{"compound": "monoclinic NH4ScAs2O7", "space_group": "P2_1/c, no. 14", "method": "HSE06", "calculated E_g (direct) [eV]": 5.96, "calculated energy gap including spin-orbit interaction [eV]": 5.90}
{"compound": "orthorhombic NaH2PO4·2H2O", "space_group": "P2_12_12_1, no. 19", "method": "HSE06", "calculated E_g (direct) [eV]": 7.24, "calculated energy gap including spin-orbit interaction [eV]": 7.24}
{"compound": "monoclinic CoMg2N2", "space_group": "C2/m, no. 12", "method": "HSE06", "calculated E_g (direct) [eV]": 2.33}
{"compound": "orthorhombic CrAg5Br8", "space_group": "Cmmm, no. 65", "method": "HSE06", "calculated E_g (direct) [eV]": 1.74}
{"compound": "monoclinic GaCd2CuS4", "space_group": "Cm, no. 8", "method": "HSE06", "calculated E_g (direct) [eV]": 1.27, "calculated energy gap including spin-orbit interaction [eV]": 1.25, "theoretical density [g/cm3]": 4.39, "E_hull (compound itself excluded from the hull) [meV per atom]": 67}
{"compound": "monoclinic MoPt2O7", "space_group": "C2, no. 5", "method": "HSE06", "calculated E_g (direct) [eV]": 1.22}
{"compound": "HfNiIrIn", "space_group": "F-43m", "method": "HSE06", "calculated E_g (direct) [eV]": 0.92}
{"compound": "CdCr2Se3S", "space_group": "Imm2", "method": "HSE06", "calculated E_g (direct) [eV]": 1.70}
{"compound": "monoclinic NbCsSBr4", "space_group": "C2, no. 5", "method": "HSE06", "calculated E_g (direct) [eV]": 2.79, "calculated energy gap including spin-orbit interaction [eV]": 2.64}
{"compound": "tetragonal CsPO2N2H4", "space_group": "P4_32_12, no. 96", "method": "r2SCAN", "calculated E_g (direct) [eV]": 5.39}
{"compound": "monoclinic NiCa2N2", "space_group": "C2/m, no. 12", "method": "HSE06", "calculated E_g (direct) [eV]": 1.86}
{"compound": "orthorhombic Li3BS3", "space_group": "Pnma, no. 62", "method": "HSE06+D3", "calculated E_g (direct) [eV]": 4.06, "theoretical density [g/cm3]": 1.82, "E_hull (compound itself excluded from the hull) [meV per atom]": 52}